monoclinic AlB3N2P2 [Cm, #8] | r2SCAN+D3(BJ) | heat of formation: -0.40 eV/atom